Computed values

DFT (r2SCAN) run on Na2BiNpO6 [P21/c] finished: b-axis hole mass m_h,b = 1.1 mₑ, hole effective mass at 27° from [101] = 1.3 mₑ, hole effective mass at 9° from [10−1] = 3.6 mₑ
DFT (r2SCAN) run on NaHgPO4 [Cmcm] finished: phonon cutoff frequency = 1121 cm^-1, frequency of the highest longitudinal optical (LO) mode at the Γ point = 1121 cm^-1, phonon band centre = 403 cm^-1, Debye temperature from the mean lattice vibrational frequency = 773 K, largest frequency gap in the phonon band structure = 281 cm^-1, ZPE = 75.0 meV atom⁻¹
DFT (r2SCAN) run on ScRu2SiC [Cmcm] finished: magnitude of C_Q(Ru) = 99.4 MHz, highest zero-field quadrupole resonance frequency of the Ru nuclei = 28.9 MHz, principal component of the electric field gradient at the silicon site = 2.42 ×10²¹ V/m², asymmetry parameter η of the Si EFG tensor = 0.76, principal component of the electric field gradient at the carbon site = -2.96 ×10²¹ V/m², asymmetry parameter η of the C EFG tensor = 0.33
DFT (r2SCAN) run on Pt5InSi(100) [P4/mmm], outermost layer a half layer of Pt2In, subsurface Pt3Si finished: work function φ = 4.67 eV
r2SCAN+rVV10 run on C40H24N2Ni2O10 [P-1] finished: principal component of the electric field gradient at the nitrogen site = -6.24 ×10²¹ V/m², asymmetry parameter η of the N EFG tensor = 0.20, magnitude of C_Q(N) = 3.08 MHz, highest zero-field quadrupole resonance frequency of the N nuclei = 2.47 MHz, principal component of the electric field gradient at the nickel site = 7.10 ×10²¹ V/m², asymmetry parameter η of the Ni EFG tensor = 0.13
r2SCAN+rVV10 with HSE06 band edges run on BeO(10-10) [P63mc] with a BaS3(100) [P-421m] overlayer finished: valence band discontinuity ΔE_v (positive if higher in BaS3) = 2.50 eV, conduction band discontinuity ΔE_c (positive if higher in BaS3) = -4.65 eV
r2SCAN+U run on CoAlIrO6 [P-31c] finished: d ln M/d ln V = 0.12, bulk modulus B = 148 GPa
PET-OMAD-S (machine-learned potential) run on Y2CN2O2 [P-3m1], biaxially strained by +3% in the (0001) plane finished: volume per atom = 14.2 Å^3/atom